According to r2SCAN+rVV10, Ba2PtGe2Si in Pmm2 has a V/N of 26.3 Å3/atom.
At the HSE06 + spin-orbit coupling level, Mg2ZnP2 in P3m1 shows an a-axis Seebeck coefficient αa (undoped, T = 900 K) of -678 μV/K and an undoped c-axis Seebeck coefficient at 900 K of -69 μV/K.